Calculated properties

| compound | space group | functional | remark | result |
|---|---|---|---|---|
| LaNi3Cu2 | P6/mmm | SG4 | - | unit-cell volume (Z = 1) 85.22 Å³ |
| FeNiAs | Pm | r²SCAN | - | volume of the unit cell (9 atoms) 115.6 Å³ |
| RuIr3BeSi2 | Pnma | r²SCAN | - | unit cell volume (Z = 4) 349.2 Å³; volume per atom 12.47 Å³ |
| H4MnO2BrCl | Cm | r²SCAN | not the ground state | unit cell volume (18 atoms) 248.1 Å³ |
| HfV2Mo3Si3 | Amm2 | MACE-MPA-0 (machine-learned potential) | - | unit cell volume (Z = 2) 269.3 Å³ |
| Mg3S2Se | P-4m2 | GGA-PBEsol | - | unit cell volume 284.1 Å³; number of formula units Z 2 |
| cubic ZnO2 | - | r²SCAN | - | cell volume (12 atoms) 116.4 Å³; volume per atom 9.697 Å³ |
| SnSi2GeO8 | C2 | MACE-MPA-0+D3(BJ) (machine-learned potential) | - | unit cell volume 365.9 Å³; number of atoms in the cell 24 |
| AgCN | R3m | PET-MAD-S 1.6+D3(BJ) (machine-learned potential) | doubtful: it relaxed to a cell whose proportions differ from the given one's by over 8% | unit cell volume (hexagonal axes, Z = 3) 150.0 Å³ |
| Cs2KLaAs2 | Ibam | r²SCAN | - | volume of the unit cell (Z = 4) 1007 Å³ |
| TaW4Mo3 | Cmmm | PW91 | - | unit cell volume (Z = 2) 259.8 Å³ |
| YTaN2O | Fmm2 | HSE | - | unit-cell volume 491.6 Å³; number of atoms in the cell 40; volume per atom 12.29 Å³ |